Computed values

Task: estimate the PET-OMAD-S (machine-learned potential) result for α-PbCsBr₃.
Answer: conventional cell volume (Z = 1) 202.6 Å³